Simulation summary

According to r²SCAN, NiLa₆Ge₂S₁₄ (space group P3) (300 K) has a median free path (heat carriers) of 47 nm, a median speed (heat carriers) of 2.5 km/s and a median lifetime (heat carriers) of 14 ps.

According to MACE-MPA-0 (machine-learned potential), Pd₄Mo (space group I4/m) (+2% isotropic strain within the (001) plane) has an energy relative to the unstrained cell of 6.740 meV/atom and a mean in-plane stress, positive in tension of 3.373 GPa.